Simulation summary

* Sc2Pd5Au5 (C2/m), Cu dopant on an Au site (next to 4 Au, 6 Pd and 2 Sc), 1 in 15: r2SCAN lattice constant a 12.26 Å, lattice constant b 3.949 Å, lattice constant c 9.081 Å, mean distance from the doped site to its 12 nearest neighbours 2.821 Å, change in volume per atom -0.866 %